Calculated properties

[GGA-PBEsol] tetragonal Sr2TiTaO6 in I4/m: volume of the unit cell (Z = 2) = 248.3 Å³, volume per atom = 12.41 Å³
[GGA-PBEsol] BaMg2Ge2 in I4/mmm: conventional cell volume = 243.3 Å³, number of formula units Z = 2
[GGA-PBE] Tl2TiO3 in P21/m: volume of the unit cell = 250.8 Å³, number of formula units Z = 2
[GGA-PBEsol] TaNbPd in P4/nmm: unit cell volume (Z = 2) = 99.25 Å³
[GGA-PBEsol] trigonal Ge3SeTe2 in P-3m1: cell volume = 145.4 Å³, number of formula units Z = 1
[HSE] hexagonal NbSe in P-6m2: unit cell volume = 34.80 Å³, number of formula units Z = 1
[r²SCAN] cubic K2AgRhF6 in Fm-3m: cell volume (Z = 4) = 635.2 Å³, volume per atom = 15.88 Å³
[PET-OMat-S (machine-learned potential)] rhombohedral Nb7Ni in R-3m: volume of the unit cell (hexagonal axes) = 837.6 Å³, number of formula units Z = 6, volume per atom = 17.45 Å³
[r²SCAN] 2H-CuAlO2 in P63/mmc: unit cell volume = 79.20 Å³, number of atoms in the cell = 8
[r2SCAN+rVV10] orthorhombic Hg3PuO2F6 in Cmmm: unit cell volume (Z = 2) = 364.3 Å³
[GGA-PBEsol] hexagonal Li3Bi in P6_3/mmc: unit cell volume = 164.2 Å³, number of formula units Z = 2
[GGA-PBEsol] cubic La2C3 in I-43d: cell volume V = 658.6 Å³, number of atoms in the cell = 40, volume per atom = 16.46 Å³